{"formula": "LuI3O9", "sg": "P21/c", "xc": "PBEsol", "θ_D from elastic constants [K]": 287.3}